Simulation summary

## CuVSb (P4/nmm)
r²SCAN + spin-orbit coupling results
magnetic anisotropy constant: 0.36 MJ/m³
magnetic anisotropy energy: 0.11 meV per magnetic atom